DFT results

| Formula | Space group | Method | RPA underbinding in the cohesive energy [eV per atom] |
|---|---|---|---|
| Mg5SeS4 | I4/mmm | derived from diffusion Monte Carlo on cohesion (with LDA's fixed nodes) and from the RPA on formation and cohesion (on r2SCAN's orbitals) | 0.13 |